Computed values

MoAl3 (space group I4/mmm) by r²SCAN → unit-cell volume (8 atoms) 119.0 Å³